When BeZr2B3 (R-3, no. 148) is calculated with r²SCAN, the magnetic moment is 0.00 μB/formula unit.

When InMg3Sr (R3m, no. 160) is calculated with r²SCAN, the magnetic moment is 0.21 μB/formula unit.

When TaNiNdCaO6 (Pc, no. 7) is calculated with r²SCAN+U (remark: 4f moments left out), the magnetic moment is 0.00 μB/formula unit.

When AlFe6Ge (P4/mmm, no. 123) is calculated with r²SCAN, the magnetic moment is 14.75 μB/formula unit.

We ran r²SCAN on WRb2F6 (P-3m1, no. 164) (remark: the magnetic order is undecided) and found that its magnetic moment is 2.00 μB/formula unit.

When SnCoNaO4 (P3, no. 143) is calculated with r²SCAN, the magnetic moment is 0.00 μB/formula unit.

When Cu5Te2Br (Pnma, no. 62) is calculated with r²SCAN, the magnetic moment is 0.00 μB/formula unit.

When CuPdCoFe (Pmmm, no. 47) is calculated with GGA-PBE (remark: another spin order may be lower), the magnetic moment is 4.93 μB/formula unit.

We ran r²SCAN+rVV10 on Rb2Ni2Br3Cl3 (P63/mmc) and found that its magnetic moment is 0.00 μB/formula unit.

We ran RPBE on post-perovskite IrCaO3 (remark: other calculations of this phase find no net moment) and found that its magnetic moment is 0.51 μB/formula unit.

When Li7Na13As (P4/mmm, no. 123) is calculated with r²SCAN, the magnetic moment is 0.00 μB/formula unit.

We ran r²SCAN+U on VO2 (P4/nmm, no. 129) and found that its magnetic moment is 0.00 μB/formula unit.